{"compound": "SrIn5", "space_group": "P6/mmm", "method": "DFT (r2SCAN)", "electric field gradient Vzz at Sr [×10²¹ V/m²]": -0.80, "asymmetry parameter of the electric field gradient at Sr": 0.00, "Sr quadrupolar coupling constant CQ (absolute value) [MHz]": 5.91, "highest Sr NQR frequency [MHz]": 0.985}
{"compound": "Ca2In5Bi5", "space_group": "C2/m", "method": "r2SCAN+rVV10", "electric field gradient Vzz at Ca [×10²¹ V/m²]": 0.80, "asymmetry parameter of the electric field gradient at Ca": 0.36, "Ca quadrupolar coupling constant CQ (absolute value) [MHz]": 0.791, "highest Ca NQR frequency [MHz]": 0.167}
{"compound": "Hf3Ti3Sn", "space_group": "P6_3/m", "method": "DFT (r2SCAN)", "electric field gradient Vzz at Hf [×10²¹ V/m²]": -14.2, "asymmetry parameter of the electric field gradient at Hf": 0.73, "Hf quadrupolar coupling constant CQ (absolute value) [MHz]": 1155, "highest Hf NQR frequency [MHz]": 234, "electric field gradient Vzz at Ti [×10²¹ V/m²]": -0.54, "asymmetry parameter of the electric field gradient at Ti": 0.96}
{"compound": "Ca12Cu6In", "space_group": "Im-3", "method": "DFT (r2SCAN)", "electric field gradient Vzz at Ca [×10²¹ V/m²]": 1.47, "asymmetry parameter of the electric field gradient at Ca": 0.38, "Ca quadrupolar coupling constant CQ (absolute value) [MHz]": 1.45, "highest Ca NQR frequency [MHz]": 0.306, "electric field gradient Vzz at Cu [×10²¹ V/m²]": 3.20, "asymmetry parameter of the electric field gradient at Cu": 0.02}
{"compound": "C8H10Cl2MnN4O2", "space_group": "C2/c", "method": "r2SCAN+rVV10", "electric field gradient Vzz at Mn [×10²¹ V/m²]": -0.74, "asymmetry parameter of the electric field gradient at Mn": 0.93, "Mn quadrupolar coupling constant CQ (absolute value) [MHz]": 5.89, "highest Mn NQR frequency [MHz]": 1.58, "electric field gradient Vzz at O [×10²¹ V/m²]": -14.8, "asymmetry parameter of the electric field gradient at O": 0.79}
{"compound": "Hf4Pd15Al", "space_group": "P4/mmm", "method": "DFT (r2SCAN)", "electric field gradient Vzz at Al [×10²¹ V/m²]": -0.01}
{"compound": "K3YU2Se6", "space_group": "C2/m", "method": "r2SCAN+rVV10", "electric field gradient Vzz at Y [×10²¹ V/m²]": 0.80, "asymmetry parameter of the electric field gradient at Y": 0.03}
{"compound": "Sr4Pd2Al3", "space_group": "C2/m", "method": "DFT (r2SCAN)", "electric field gradient Vzz at Pd [×10²¹ V/m²]": 5.65, "asymmetry parameter of the electric field gradient at Pd": 0.64, "Pd quadrupolar coupling constant CQ (absolute value) [MHz]": 90.1, "highest Pd NQR frequency [MHz]": 25.3}